double perovskite strontium yttrium niobate by r2SCANh (remark: of the electrons alone, at long wavelengths) -> optical index n 2.01, optical birefringence 0.00951
CaWO4 (I41/a) by B3LYP (remark: of the electrons alone, at long wavelengths) -> optical index n 1.83, optical birefringence 0.00684 [measured: refractive index 1.918 (scheelite, at 589 nm), size of the birefringence 0.016 (scheelite, single crystal, at 589 nm)]